First-principles data

monoclinic VZrAmEuO6 in Cm by HSE06 -> magnitude of the largest Eu magnetic moment within atomic spheres 6.70 μ_B, magnitude of the largest Am magnetic moment within atomic spheres 5.56 μ_B, magnitude of the largest V magnetic moment within atomic spheres 1.52 μ_B
trigonal LaNa2Cs3Cl9 in P-3m1 by HSE06 -> magnitude of the largest Cl magnetic moment within atomic spheres 0.29 μ_B
monoclinic UIn3Br2Cl6 in C2/m by HSE06 -> magnitude of the largest U magnetic moment within atomic spheres 2.68 μ_B
orthorhombic OsMn2PbO8 in Cmmm by HSE06 -> magnitude of the largest Mn magnetic moment within atomic spheres 3.20 μ_B, magnitude of the largest Os magnetic moment within atomic spheres 0.35 μ_B, magnitude of the largest O magnetic moment within atomic spheres 0.10 μ_B
Fe3(PO4)4 in P21/c by HSE06 -> magnitude of the largest Fe magnetic moment within atomic spheres 3.86 μ_B, magnitude of the largest O magnetic moment within atomic spheres 0.17 μ_B
triclinic VZr9O20 in P1 by HSE06 -> magnitude of the largest V magnetic moment within atomic spheres 0.79 μ_B
monoclinic PuUTl2Br8 in P2/m by HSE06 -> magnitude of the largest Pu magnetic moment within atomic spheres 4.79 μ_B, magnitude of the largest U magnetic moment within atomic spheres 2.76 μ_B
monoclinic HgCaNa2F8 in P2/m by HSE06 -> magnitude of the largest Hg magnetic moment within atomic spheres 0.52 μ_B, magnitude of the largest F magnetic moment within atomic spheres 0.25 μ_B
monoclinic RuCrSr2O6 in C2/m by HSE06 -> magnitude of the largest Cr magnetic moment within atomic spheres 2.33 μ_B, magnitude of the largest Ru magnetic moment within atomic spheres 1.57 μ_B, magnitude of the largest O magnetic moment within atomic spheres 0.11 μ_B
monoclinic V2O5H in C2/m by HSE06 -> magnitude of the largest V magnetic moment within atomic spheres 0.79 μ_B
orthorhombic Ni3CuO4 in Cmmm by HSE06 -> magnitude of the largest Ni magnetic moment within atomic spheres 1.68 μ_B, magnitude of the largest Cu magnetic moment within atomic spheres 0.72 μ_B
monoclinic USr2Na3O6 in C2/m by HSE06 -> magnitude of the largest U magnetic moment within atomic spheres 0.88 μ_B
YbMn2O5 in Pbam by HSE06 -> magnitude of the largest Mn magnetic moment within atomic spheres 3.26 μ_B, magnitude of the largest Yb magnetic moment within atomic spheres 0.99 μ_B
LiBaTiF6 in C2/c by HSE06 -> magnitude of the largest Ti magnetic moment within atomic spheres 0.73 μ_B
monoclinic RbO3 in P2_1/c by HSE06 -> magnitude of the largest O magnetic moment within atomic spheres 0.30 μ_B
triclinic Mn3P4O14 in P-1 by HSE06 -> magnitude of the largest Mn magnetic moment within atomic spheres 3.74 μ_B
rhombohedral Al2HgCsCl8 in R-3 by HSE06 -> magnitude of the largest Hg magnetic moment within atomic spheres 0.44 μ_B
monoclinic Nb4MgSe8 in C2/m by HSE06 -> magnitude of the largest Nb magnetic moment within atomic spheres 0.44 μ_B
monoclinic FeSrTeO6 in C2 by HSE06 -> magnitude of the largest Fe magnetic moment within atomic spheres 3.37 μ_B, magnitude of the largest O magnetic moment within atomic spheres 0.11 μ_B
columbite-type V2NiO6 by HSE06 -> magnitude of the largest Ni magnetic moment within atomic spheres 1.69 μ_B
tetragonal Ti2RhSr3O9 in P4/mmm by HSE06 -> magnitude of the largest Rh magnetic moment within atomic spheres 0.54 μ_B, magnitude of the largest O magnetic moment within atomic spheres 0.18 μ_B
Ba3Fe2WO9 in P63mc by HSE06 -> magnitude of the largest Fe magnetic moment within atomic spheres 3.92 μ_B
monoclinic WK3Br2Cl6 in C2/m by HSE06 -> magnitude of the largest W magnetic moment within atomic spheres 0.61 μ_B
Ra4Mn3AmO12 in R-3m by HSE06 -> magnitude of the largest Am magnetic moment within atomic spheres 4.53 μ_B, magnitude of the largest Mn magnetic moment within atomic spheres 2.64 μ_B